tetragonal CrPt6P (space group P4/mmm) by DFT (PBEsol) (remark: another spin order may be lower) => net magnetic moment 3.84 μB per formula unit
tetragonal Hg2OS (space group I-42d) by DFT (r2SCAN) => net moment per formula unit 0.00 μB
beta-copper pyroarsenate by DFT (r2SCAN) (remark: not the ground state) => total spin moment 2.00 μB per formula unit
tetrataenite (FeNi) by DFT (r2SCAN) => total spin moment 3.53 μB per formula unit
trigonal manganese antimonate (space group P321) by DFT (r2SCAN) => total magnetic moment per formula unit 1.67 μB
inverse spinel nickel ferrite (space group Imma) by r2SCAN0 => total magnetic moment 2.00 μB per formula unit
monoclinic RaCr5Se8 (space group C2/m) by DFT (r2SCAN) => magnetic moment 16.00 μB/formula unit
V3WO8 (space group Immm) by r2SCAN-L (remark: another spin order may be lower) => magnetic moment 5.00 μB per formula unit